r2SCAN gives Fe₃Co₄Zn (R3̄m, rhombohedral) a cell volume (hexagonal axes) of 272.4 Å³ and a number of formula units Z of 3.

r2SCAN predicts that Ga₂CS (P4̄m2, tetragonal) (remark: doubtful: two programs disagree under PBEsol) has a cell volume (4 atoms) of 63.19 Å³.

HSE06 predicts that Rh₂NiSb (I4/mmm, tetragonal) has a cell volume (8 atoms) of 115.6 Å³.

rev-vdW-DF2 gives Zr₂Pt₃SSe₉ (Cm, monoclinic) a cell volume of 671.7 Å³ and a number of formula units Z of 2.

PET-MAD-S 1.6 (machine-learned potential) gives InBSeF4 (F-43m) a cell volume (28 atoms) of 376.1 Å³.

rVV10 gives InAlTe₃ (Cmc2₁, orthorhombic) a cell volume (Z = 4) of 672.2 Å³.

r2SCAN gives SnB₂O₃F₂ (P31m, trigonal) a cell volume (Z = 1) of 84.16 Å³ and a volume per atom of 10.52 Å³.

PBEsol predicts that In₃Ga₂As₂Sb₃ (R3m, rhombohedral) has a cell volume (hexagonal axes) of 888.3 Å³, a number of formula units Z of 3 and a volume per atom of 29.61 Å³.